[DFT-r2SCAN] hexagonal CoNiP [P-62m]: shear elastic modulus = 97.8 GPa, modulus of elasticity = 258 GPa, Poisson coefficient = 0.32, theoretical density = 7.81 g cm⁻³, hydrostatic bulk modulus = 235 GPa, A^U = 0.17
[Boltzmann equation in r²SCAN] MnF2 [Pa-3], temperature: 300 (remark: without scattering by spins): isotropic average of the lattice thermal conductivity at 300 K at the r2SCAN level = 3.4 W/(m K), minimum principal component of κph(300 K) from the BTE at the r²SCAN level = 3.44 W/(m K), r2SCAN Boltzmann-transport lattice thermal conductivity anisotropy (highest/lowest direction) at 300 K = 1.00 [experimental value: MnF2 (P42/mnm): thermal conductivity = 7.7 W/(m K) (single crystal, along a, 300 K)]
[r²SCAN, from the Fermi surface] Y₂GeS [R3̄m, #166]: ⟨ħω_p⟩ = 2.41 eV
[vdW-DF2] Li₅InF₈ [I4̄m2, #119]: formation energy = -3.13 eV per atom
[DFT-r2SCAN] barium aluminum oxide [Ama2, #40]: electron effective mass along the c axis = 0.43 m_0, electron effective mass along b = 0.50 m_0, me* along a = 0.50 m_0
[DFT-HSE06] K₅CuP₂ [R3̄m, #166]: calculated band gap = 1.79 eV
[DFT-r2SCAN] Ta₂NbAu [Cmmm, #65]: R(450 nm) = 51 %, R(550 nm) = 58 %, R(633 nm) = 67 %, R(650 nm) = 68 %
[DFT-r2SCAN] NiCu3 [Pmmm], (012) surface, ending in NiCu3 over NiCu3: perpendicular relaxation of the outermost copper atoms away from the slab's central plane = -0.01 angstrom, perpendicular relaxation of the outermost nickel atoms away from the slab's central plane = -0.06 angstrom
[SCAN] AgAu₂Cu₅ [Cmmm, #65] (remark: doubtful: it includes the strain energy of another functional's geometry): mixing energy relative to Au₃Cu₅ and Ag₃Cu₅ in the Cmmm structure = -23.61 meV atom⁻¹
[DFT-r2SCAN] Tb₂Co₂I [P6₃/mmc, #194]: interband imaginary permittivity ε″ at 3 eV = 10, interband imaginary permittivity ε″ at 5 eV = 7.0
[DFT-r2SCAN] NbFe₉Al₂ [P4/mmm, #123]: μ0M = 1.54 T, spin polarization at EF = -21 %
[DFT-r2SCAN] CaLa₂Ir₉ [R3̄m, #166]: CIE L* = 82, redness (a*) = 2, colour coordinate b* = 1, C*ab = 3
[DFT-PBEsol] Sr₂HgO₂Cl₂ [C2/m, #12], ε_biax = -1% in the (001) plane: total energy per atom referenced to zero strain = 0.442 meV atom⁻¹, average in-plane normal stress (+ tensile, − compressive) = -0.370 GPa
[DFT-r2SCAN] Ca₂Ir₂AlSn₃ [Cm, #8]: interband ε2 averaged over 800–2500 nm = 25
[DFT-r2SCAN] YSeO [Cmce, #64]: average volume per atom = 18.0 Å^3/atom
[r²SCAN+U+rVV10] CuOsBr6 [C2/m]: net spin moment = 0.00 μB/atom
[DFT-r2SCAN] GaAl₂P₃ [I4̄m2, #119] (remark: without LO-TO splitting): highest Γ-point phonon frequency = 460 cm^-1
[HSE12s] MoIr [P4/mmm, #123]: wavenumber of the lowest-lying optical phonon at the Brillouin zone centre (negative if imaginary) = 143.6 cm^-1
[r²SCAN+rVV10 shifted to the HSE06 gap] K₃In₃SnS₈ [R3̄m, #166]: calculated absorption onset energy minus bandgap = 0.61 eV, E_onset (direct absorption, α = 10/μm) = 4.07 eV, linear absorption coefficient (direct transitions, 589 nm) = 0.00 per μm, ideal solar cell efficiency η (thickness L = 0.5 μm, direct absorption) = 5.2 %
[HSE06+SOC] chalcopyrite cadmium germanium diarsenide: electrical conductivity per relaxation time σ/τ of the undoped material at 300 K = 2.3e-05 ×10¹⁸ per Ω m s, electrical conductivity per relaxation time σ/τ of the undoped material at 600 K = 0.012 ×10¹⁸ per Ω m s, electrical conductivity per relaxation time σ/τ of the undoped material at 900 K = 0.13 ×10¹⁸ per Ω m s
[r²SCAN+rVV10] cobaltous bromide [P3̄m1, #164]: Co spin magnetic moment ms = 2.58 μ_B [experimental value: ordered moment = 2.8 μB (hexagonal, for Co, neutron diffraction)]
[HSE06+BSE] double perovskite strontium aluminum tantalate: exciton binding energy (lowest direct state) = 0.732 eV, BSE refractive index at 589 nm = 2.119
[DFT-r2SCAN] VCo₃(111) surface [Pm3̄m, #221], top layer VCo₃, then VCo₃: E_vac − EF = 4.97 eV
[r²SCAN+rVV10] tetragonal SnO₂(100)/orthorhombic ScAlN₂(010) [wurtzite (10-10)] stack: W_sep = 3.08 J/m2, minimum interfacial distance = 2.16 angstrom, interfacial dipole energy = 3.20 eV